DFT results

Compound & Space group & Theory & Result \\
\hline
Nb2ZrS4Te2 & P-3m1 & rev-vdW-DF2 & unit-cell volume (Z = 1) 202.0 Å³ \\
NaLa(CO3)2 & Pmc21 & r2SCAN+rVV10 & conventional cell volume 235.0 Å³; number of formula units Z 2; volume per atom 11.75 Å³ \\
Y2AuGa & P4/mmm & r²SCAN & unit cell volume (Z = 1) 92.04 Å³; volume per atom 23.01 Å³ \\
Sr2Rh4B3 & C2 & r²SCAN & cell volume (Z = 2) 291.1 Å³ \\
Os4Al7Ge & P4mm & r²SCAN & conventional cell volume 166.6 Å³; number of atoms in the cell 12 \\
AlO & I4/mmm & BLYP & unit cell volume (Z = 4) 109.5 Å³; volume per atom 13.68 Å³ \\
Cu4ZnV2O8 & P-4 & r2SCAN+U & conventional cell volume 182.8 Å³; number of atoms in the cell 15; volume per atom 12.19 Å³ \\
NaTlNpTe3 & P21/m & r2SCAN+rVV10 & unit cell volume 403.6 Å³; number of atoms in the cell 12 \\